Simulation summary

We ran r²SCAN+rVV10 on Li2 Mg1 S4 Si1 (Pmn2<sub>1</sub>) and found that its volume of the conventional unit cell is 318.2 Å³, its number of formula units Z is 2 and its volume per atom is 19.89 Å³.